Q: What does r2SCAN meta-GGA give for TaV4W5 (P4/mmm)?
A: The mean net atomic charge of Ta from Bader analysis is 0.65 e, the mean net atomic charge of V from Bader analysis is 0.74 e and the mean net atomic charge of W from Bader analysis is -0.72 e.

Q: What does vdW-DF give for Pt5SnSi (P4/mmm, no. 123)?
A: The mean atomic volume is 17.1 Å^3/atom.

Q: What does HSE06 hybrid DFT give for NOF (P21/m, no. 11)?
A: The theoretical direct gap Eg^dir is 4.75 eV.

Q: What does r2SCAN meta-GGA give for C14H18Cl3NO2S (P21, no. 4)?
A: The bandgap (r2SCAN, SOC not included) is 3.76 eV.

Q: What does r2SCAN meta-GGA give for Ca2(CN2)Cl2 (C2/m, no. 12)?
A: The formation energy from the elements is -1.78 eV per atom.

Q: What does DFT (PBEsol) give for Zr2Au4Cd3 (C2/m, no. 12) (remark: doubtful: it relaxed to a cell whose proportions differ from the given one's by over 8%)?
A: The DOS within ~0.2 eV of EF is 0.432 states/eV per atom.

Q: What does r2SCAN meta-GGA give for Zn2MnWN4 (I-42m)?
A: The unsigned on-site spin magnetic moment (Mn, w/ SOC) is 3.84 Bohr magnetons.

Q: What does r2SCAN meta-GGA give for NaNbS6 (Cc)?
A: The C44 is 11.6 GPa, the C55 is 16.2 GPa, the C66 is 11.2 GPa, the C15 is 3.4 GPa, the C25 is -1.1 GPa and the C35 is -2.1 GPa.